Formula & Symmetry & Functional & Remark & Result \\
\hline
monoclinic Na$_{3}$Mn$_{2}$O$_{2}$S$_{2}$ & C2, no. 5 & r2SCAN & - & conventional cell volume 611.6 Å³; number of atoms in the cell 36; volume per atom 16.99 Å³ \\
AlIn2N2P & P3m1 & TPSS & - & unit-cell volume (Z = 1) 101.0 Å³ \\
trigonal Be$_{35}$MoO$_{36}$ & P3m1, no. 156 & r2SCAN0 & - & volume of the conventional unit cell (Z = 1) 501.1 Å³; volume per atom 6.960 Å³ \\
orthorhombic TiCoSi & Pnma, no. 62 & CHGNet 0.3.0 (machine-learned potential) & - & conventional cell volume 157.6 Å³; number of atoms in the cell 12 \\
gray As & R-3m & LDA & - & unit cell volume (hexagonal axes, 6 atoms) 122.3 Å³ \\
hexagonal SrPt$_{2}$Ga$_{3}$ & P6/mmm, no. 191 & HSE06 & - & unit cell volume 113.1 Å³; number of atoms in the cell 6; volume per atom 18.85 Å³ \\
trigonal CsAlBiH & P3m1, no. 156 & PET-MAD-S 1.6 (machine-learned potential) & - & volume of the conventional unit cell (4 atoms) 120.9 Å³ \\
triclinic Sc₂HgSeTe₃ & P1 & r2SCAN & - & unit cell volume (Z = 1) 248.2 Å³; volume per atom 35.45 Å³ \\
monoclinic K$_{3}$NaH$_{2}$O$_{2}$Cl$_{2}$ & Pm, no. 6 & LDA & - & cell volume 177.7 Å³; number of atoms in the cell 10 \\
Ca2AgSbS4 & P2/m & PET-OMAD-S (machine-learned potential) & - & conventional cell volume (8 atoms) 172.1 Å³ \\
orthorhombic Ba$_{2}$AuHfSe$_{5}$ & Cmc2$_{1}$, no. 36 & r2SCAN+rVV10 & - & cell volume V (Z = 4) 1006 Å³ \\
tetragonal NaAlC & P4/nmm, no. 129 & HSEsol & - & cell volume 78.00 Å³; number of atoms in the cell 6 \\
orthorhombic Pt$_{2}$Co$_{5}$Cu & Cmmm, no. 65 & HSE06 & doubtful: it relaxed to a cell whose proportions differ from the given one's by over 8% & cell volume V 212.7 Å³; number of formula units Z 2 \\
tetragonal Ba$_{2}$AgBSe$_{4}$ & I-42m, no. 121 & PBE & - & unit cell volume 421.4 Å³; number of formula units Z 2; volume per atom 26.34 Å³ \\
monoclinic Sn$_{4}$TeS$_{3}$ & Pm, no. 6 & optB86b-vdW & - & unit cell volume 213.8 Å³; number of formula units Z 1 \\
rhombohedral Ca$_{4}$Pt$_{3}$ & R-3m, no. 166 & r2SCAN & - & unit cell volume (hexagonal axes, Z = 3) 499.1 Å³; volume per atom 23.77 Å³ \\
cubic Li$_{2}$TlSb & Fm-3m, no. 225 & PBE & - & cell volume V (Z = 4) 353.6 Å³; volume per atom 22.10 Å³ \\
HfGeTi2O8 & P2 & r2SCAN & - & cell volume 141.7 Å³; number of formula units Z 1; volume per atom 11.81 Å³ \\
tetragonal Ca$_{2}$PtIn$_{8}$ & P4/mmm, no. 123 & r2SCAN & - & unit cell volume 268.3 Å³; number of atoms in the cell 11 \\
monoclinic NbMo$_{3}$N$_{4}$ & P2/m, no. 10 & r2SCAN & - & conventional cell volume 81.60 Å³; number of atoms in the cell 8; volume per atom 10.20 Å³ \\
rhombohedral In(OH)$_{3}$ & R-3, no. 148 & HSE06 & - & unit-cell volume (hexagonal axes, 84 atoms) 764.4 Å³ \\
La7YAl8O24 & Pm-3m & HSE06 & - & conventional cell volume (40 atoms) 426.8 Å³ \\
tetragonal LiCu$_{3}$ & I4/mmm, no. 139 & PBE & - & unit-cell volume 96.90 Å³; number of formula units Z 2 \\
tetragonal Ir$_{2}$AuB$_{2}$ & I4/mmm, no. 139 & r2SCAN & - & volume of the unit cell (10 atoms) 121.6 Å³; volume per atom 12.16 Å³ \\
tetragonal LiCu$_{4}$Mg$_{9}$BeAl$_{5}$Te$_{20}$ & I-4, no. 82 & r2SCAN+rVV10 & - & unit cell volume 2377 Å³; number of atoms in the cell 80 \\
α-Sn & - & PBE & - & unit cell volume 294.4 Å³; number of atoms in the cell 8 \\
V12GaCoRh2 & Fm-3 & PBEsol & - & cell volume 823.9 Å³; number of formula units Z 4 \\
tetragonal Sc$_{2}$RuIr & P4/mmm, no. 123 & PBEsol & - & volume of the unit cell 64.07 Å³; number of formula units Z 1 \\
tetragonal SrNbO$_{3}$ & P4/mbm, no. 127 & r2SCAN & - & unit cell volume 130.9 Å³; number of formula units Z 2 \\
Zn4In2As3I5 & Amm2 & r2SCAN+rVV10 & - & unit cell volume 868.0 Å³; number of formula units Z 2; volume per atom 31.00 Å³ \\
rhombohedral InGaO$_{3}$ & R-3, no. 148 & PBEsol & - & cell volume (hexagonal axes) 333.7 Å³; number of atoms in the cell 30 \\
Sr5P3 & C2/m & r2SCAN+rVV10 & - & cell volume 976.3 Å³; number of formula units Z 4 \\